First-principles data

orthorhombic Mn1 Rh1 V6 (No. 38) / r2SCAN meta-GGA / ħω_p 4.06 eV / Fermi velocity v_F (rms) 3.85 ×10⁵ m/s / bulk resistivity × electron mean free path 13.0 ×10⁻¹⁶ Ω m² / smallest intraband plasma frequency 3.59 eV / maximum Drude plasma frequency 4.40 eV / ρλ along the most favorable axis 11.7 ×10⁻¹⁶ Ω m²
ZrCo3B2 (P6/mmm), (10-11) surface, ending in Co over B / r2SCAN meta-GGA / work function Φ 4.6 eV
monoclinic ordered Ga₀.₇₅Al₀.₂₅N (No. 8), small hole polaron / r2SCAN meta-GGA (remark: no self-trapped carrier was found) / self-trapping energy 0.00 eV
monoclinic Ge1 S2 Sc6 Te3 (No. 12) / r2SCAN meta-GGA / mean net atomic charge of Sc from Bader analysis 1.58 e / mean net atomic charge of Ge from Bader analysis -2.10 e / mean net atomic charge of Te from Bader analysis -1.33 e / mean net atomic charge of S from Bader analysis -1.69 e
orthorhombic Ag1 Mn1 Te2 Tl1 (No. 22) / GW (G₀W₀@r2SCAN) / theoretical band-gap energy 1.4 eV
monoclinic Ag2 Ge1 Hg1 S3 Te1 (No. 8) / r2SCAN+rVV10 / energy above the convex hull 41 meV/atom / E_coh 3.08 eV atom⁻¹ / density ρ 6.06 g/cc / formation enthalpy with spin-orbit coupling -0.219 eV atom⁻¹
tetragonal dinickel boride (No. 140) / r2SCAN meta-GGA / resistivity at 300 K with current parallel to a 9.7 μΩ-cm / ρ (I ∥ c) at 300 K 6.2 μΩ-cm; vs lab value: resistivity = 14 μΩ cm (298 K)
In2Se2S (I41md), interstitial H / r2SCAN+rVV10 with HSE06 band edges / unpaired electron count at charge +1 0.00 / unpaired electron count at charge 0 1 / unpaired electron count at charge -1 0.00
P-3m1 Ge2Sb2Te5(0001) on R-3m KPrS2(0001) / r2SCAN+rVV10 with HSE06 band edges (remark: 4f levels left out) / valence band lineup (Ge₂Sb₂Te₅ measured from KPrS₂) -0.243 eV / conduction band lineup (Ge₂Sb₂Te₅ measured from KPrS₂) -2.99 eV
orthorhombic Ca2 F3 H4 Rb3 (No. 71) / r2SCAN meta-GGA / energy above the convex hull 1 meV/atom / E_coh 3.34 eV atom⁻¹ / density ρ 2.81 g/cc
CoPt2O6 (P-31m) / r2SCAN+U / 298 K rms displacement ⟨u_c²⟩^(1/2) of cobalt atoms 0.074 Å / √⟨u_⊥c²⟩ of Co at 298 K 0.065 Å / 298 K rms displacement ⟨u_c²⟩^(1/2) of platinum atoms 0.057 Å / √⟨u_⊥c²⟩ of Pt at 298 K 0.051 Å / 298 K rms displacement ⟨u_c²⟩^(1/2) of oxygen atoms 0.077 Å / √⟨u_⊥c²⟩ of O at 298 K 0.072 Å
orthorhombic Ge1 O4 Ti1 (No. 65), at 300 K / r2SCAN meta-GGA / cubic anharmonicity of the forces at classical thermal amplitudes as a percentage of the harmonic term 12 / % of heat-carrying phonon scattering from 4ph processes 7 / off-diagonal contribution to lattice thermal conductivity in percent 3